WO(P2O7) (#12), tungsten-site antimony; r2SCAN+rVV10 with HSE06 band edges; emission bandwidth at 300 K for hole capture by a center of charge -1: 0.72 eV
K3OI (#221), oxygen self-interstitial, optimal growth conditions for forming the defect; r2SCAN+rVV10 with HSE06 band edges (remark: further charges may be stable); formation energy ΔEf with the Fermi level at the center of the bandgap: 0.71 eV
Ba3Sc2F12 (#127); r2SCAN; shortest Sc–F distance: 2.05 Å; shortest Ba–F distance: 2.65 Å
Mg2SnBi (#123); r2SCAN+rVV10; shortest Mg–Bi distance: 3.21 Å; shortest Mg–Sn distance: 3.21 Å
In2BiTe (#63); r2SCAN+rVV10; DOS-weighted average of E − EF over occupied Bi 6p states: -2.62 eV; number of 5s electrons per tellurium atom in filled states: 1.7; DOS-weighted average of E − EF over occupied Te 5s states: -11.43 eV; number of 5p electrons per tellurium atom in filled states: 4.3; DOS-weighted average of E − EF over occupied Te 5p states: -2.92 eV
AgAuAl2O4 (#187); PBEsol; hole effective mass (harmonic mean over directions): 0.434 mₑ; modulus of rigidity (Hill average): 69.31 GPa; polycrystalline Young's modulus (Hill): 184.5 GPa; c11: 309.9 GPa; c12: 93.14 GPa
V2Cr4Ge3C3 (#15); r2SCAN; Vzz at the V nucleus: 0.41 ×10²¹ V/m²; EFG asymmetry parameter η at the V site: 0.08; magnitude of CQ(V): 0.513 MHz; frequency of the uppermost V NQR line: 0.110 MHz
aluminum magnesium yttrium oxynitride glass (Al0.51Mg0.29Y0.2O1.143N0.141); r2SCAN+rVV10 (remark: a learned potential made the glass); electronic dielectric constant εel: 3.23; ε(0): 11.9
Cd2Hg3S2Te3 (#160); LDA; minimum optical phonon frequency ω_min at the Γ point (imaginary modes negative): 16.46 cm-1
Sc6Co2Cu (#71); r2SCAN; incompressibility: 75 GPa
HfAs (#194); r2SCAN, intrinsic part, bands filled at 300 K; unconventional spin Hall conductivity (r²SCAN, spin polarisation along the spin flow): 89 ħ/e S/cm; spin-Hall conductivity (SHC) at the r²SCAN level: -328 ħ/e S/cm
HfFe4Zr (#216), uniaxial strain ε = -1% along [001]; LDA (remark: doubtful); MAE per atom (> 0 for easy axis): -0.019 meV atom⁻¹; K_MCA (> 0 for an easy axis): -0.231 MJ/m³; μ_orb of the most magnetic element: 0.059 μ_B; energy relative to the unstrained structure: 0.399 meV atom⁻¹; tension-positive uniaxial stress: -1.246 GPa
BiCuW2O8 (#2), oxygen-site nitrogen, Wyckoff site 2i, x = 0.46, y = 0.3, z = 0.52; r2SCAN with HSE06 band edges (remark: further charges may be stable); (0/-) charge transition level above the VBM: 0.57 eV; (0/-) charge transition level below the CBM: 1.78 eV
15R-SiC, uniaxial strain ε = -1.6% along [11-20]; non-SCC DFTB (tight binding) (remark: without LO-TO splitting); highest-frequency Γ mode without LO–TO splitting: 833 cm-1 [experimental value: unstrained SiC (15R, R3m): highest zone-centre phonon 965 cm⁻¹ (Raman)]
Na3AlH6 (#14), (010) face, top layer H, then H, from the bulk band edges; r2SCAN; surface ionization energy: 5.3 eV
Y2MnGa6 (Fm-3m); r2SCAN; bare plasma frequency ωpl: 4.38 eV; rms Fermi velocity ⟨v_F²⟩^(1/2): 7.42 ×10⁵ m/s; bulk resistivity × electron mean free path: 20.3 ×10⁻¹⁶ Ω m²; transport spin polarization: -17 %